Calculated properties

formula	space group	system	functional	tensile surface stress averaged over directions [N/m]
ScZr₂N₂	No. 71	(0 0 1) facet, terminated by a half layer of Sc, with N beneath	r2SCAN meta-GGA	0.3
NiBi₂	No. 12	(0 0 1) facet, Bi-terminated, with Bi and Ni beneath	r2SCAN meta-GGA	0.3
Rb₂S₅	No. 19	(0 0 1) facet, S-terminated, with RbS beneath	r²SCAN+rVV10	0.1
Sc5Rh4Si10	P4/mbm	(110) surface, ending in half a plane of Sc over 2 Si	r2SCAN meta-GGA	1.4
HP-Bi₂O₃	-	(101̄0) facet, O-terminated, with O beneath	r2SCAN meta-GGA	0.1
BaBi₂O₄	No. 12	(2 0 1) facet, Bi-terminated, with O beneath	r²SCAN+rVV10	0.0
AgCuS	No. 62	(1 1 0) facet, Ag-terminated, with Cu₂S₂ beneath	r2SCAN meta-GGA	0.0
Zr₃Pt₄	No. 148	(101̄1) facet, terminated by a half layer of Zr₂Pt, with Pt beneath	r2SCAN meta-GGA	1.6
La₂NiGa₁₀	No. 139	(1 1 6) facet, Ga-terminated, with 3 Ga beneath	r2SCAN meta-GGA	2.8
PdCrSbO6	P42nm	(100) surface, ending in 3 O over PdCrSb	r²SCAN+U	2.0
Ba₄SrCa₄	No. 139	(1 1 0) facet, Ba₂Ca-terminated, with SrCa₂ beneath	r2SCAN meta-GGA	0.3
ordered W₀.₅Mo₀.₅	No. 129	(1 0 0) facet, WMo-terminated, with WMo beneath	r2SCAN meta-GGA	3.7